First-principles data

With r2SCAN+rVV10, we obtain for ZnGa2Te2Se2 (space group P1, #1) an energy above the ground-state hull of 15 meV/atom, an atomization energy per atom of 3.18 eV atom⁻¹, a density ρ of 5.45 g/cc and a formation enthalpy with spin-orbit coupling of -0.584 eV atom⁻¹.